Simulation summary

Compound  Space group  Theory  Largest unsigned sphere-projected magnetic moment among oxygen sites [μB]
Na4AcO4  C2/m  HSE  0.44